Task: estimate the PBEsol result for hexagonal WNbCo6 in P-6m2, hexagonal.
Answer: unit-cell volume 90.30 Å³, number of formula units Z 1 and volume per atom 11.29 Å³

Task: estimate the PET-OMat-S (machine-learned potential) result for hexagonal HfSi in P63/mmc, hexagonal.
Answer: unit cell volume (Z = 2) 96.09 Å³